Calculated properties

According to HSE06 hybrid DFT, a Cu-on-Sc antisite defect (Cu_Sc) in BaCuScS3 in Cmcm (remark: further charges may be stable) has an acceptor ionization energy (0/−) of 0.02 eV, a (0/−) CTL below the CBM of 1.75 eV, a (−/2−) CTL above the VBM of 0.59 eV and a (−/2−) CTL below the CBM of 1.18 eV.
At the r2SCAN meta-GGA level, La2TaNb3Au4 in C222 shows a minimum optical phonon frequency ω_min at the Γ point (imaginary modes negative) of -68.95 1/cm.
According to r²SCAN+rVV10, SrI2 in Pnma has a m*_DOS (electrons) of 0.73 m₀, an effective density of states in the conduction band at room temperature of 1.6e+19 per cm³, an energy distance from the lowest conduction band to the next of 0.20 eV, an effective mass of holes of 1.4 m₀, a m_dh* of 1.9 m₀ and a N_v at room temperature of 6.4e+19 per cm³.
According to r²SCAN+rVV10, monoclinic Al2O3(100) on cubic Ag(100) (remark: this method missed its lab check) has a static dielectric constant κ of the film's parent bulk crystal perpendicular to the interface of 8.03 and a bulk high-frequency dielectric constant of the film material along the film normal of 3.01.
At the r²SCAN+DMFT at 600 K with a fixed double counting level, FeOs4AlB2 in P-6m2 (double counting: fixed, kelvin: 600) shows a magnetic-ion PDOS normalized to the total DOS at the poorer DMFT gap edge (0 when the gap is absent or determined by a wide band) of 0.00 %.
At the r²SCAN+U level, RbWO(P2O7) in P21/c shows an electron band mass of 12.00 m₀.
At the r²SCAN+rVV10 level, Hf2MoO7 in P-1 shows a density of 7.96 g cm⁻³, a signed distance to the hull of all other phases (positive above) of 117 meV/atom and a cohesive energy per atom of 6.97 eV per atom.
At the r2SCAN meta-GGA level, Li3CrV2O6 in C2/m shows a density of 4.28 g cm⁻³, a signed distance to the hull of all other phases (positive above) of 23 meV/atom and a cohesive energy per atom of 5.39 eV per atom.
According to r2SCAN meta-GGA, Pd6Cu2AgZn3 in P-1 has a volume of 14.3 Å³ per atom.
At the rev-vdW-DF2 level, Sc2BiSbTe6 in Cm shows an electron band mass of 0.43 m₀.
At the r2SCAN meta-GGA level, SrPt3Ga4 in P4/mmm shows a Sr-site V_zz of 5.73 ×10²¹ V/m², an asymmetry parameter η of the Sr EFG tensor of 0.00, a Sr NQCC (absolute value) of 42.3 MHz, a highest pure quadrupole resonance frequency of strontium of 7.04 MHz, a Ga-site V_zz of -1.37 ×10²¹ V/m² and an asymmetry parameter η of the Ga EFG tensor of 0.28.
At the r²SCAN with HSE06 band edges level, an O-on-N antisite defect (O_N) in SrWON2 in P1 (1a site (0.51, 1.01, 0.51), in equilibrium with the host's decomposition products) shows a defect formation energy at mid-gap of -0.33 eV.